formula  symmetry  method  result
orthorhombic Fe2NBr  No. 33  r²SCAN+rVV10  mean atomic volume 16.5 Å^3/atom
trigonal ThSiI  No. 164  anisotropic Eliashberg theory in PBEsol  superconducting critical temperature T_c (anisotropic Migdal–Eliashberg) 0.0 K
cubic NiTi2S4  No. 227  r2SCAN meta-GGA  net spin moment 0.00 μB per atom
tetragonal Mo2ReAlB2  No. 119  r2SCAN meta-GGA  net spin moment 0.00 μB per atom